Simulation summary

BaHgS2 (space group Pmc21) was studied in DFT-PBEsol, where its conventional cell volume equals 433.9 Å³ and its number of formula units Z equals 4. La2YSc (space group Pmmm) was studied in rev-vdW-DF2, where its conventional cell volume (4 atoms) equals 125.6 Å³. Within DFT-PBEsol, Ca2Cu3Sn (space group R-3m) is found to have a conventional cell volume (hexagonal axes) of 336.9 Å³, a number of formula units Z of 3 and a volume per atom of 18.72 Å³. Ni6Al5Pb (space group Cmmm) was studied in DFT-PBEsol, where its conventional cell volume equals 302.7 Å³, its number of atoms in the cell equals 24 and its volume per atom equals 12.61 Å³. Within DFT-r2SCAN, Cs2RuO3 (space group P-62c) is found to have a conventional cell volume (12 atoms) of 330.5 Å³. Sr2Rh (space group Fm-3m) was studied in r2SCAN+D3(BJ), where its conventional cell volume (Z = 4) equals 377.9 Å³ and its volume per atom equals 31.49 Å³. Within DFT-PBEsol, CSi7 (space group Amm2) is found to have a conventional cell volume of 276.8 Å³ and a number of formula units Z of 2. Ti6NiPd (space group Pm-3) was studied in DFT-r2SCAN, where its conventional cell volume equals 124.1 Å³, its number of atoms in the cell equals 8 and its volume per atom equals 15.51 Å³.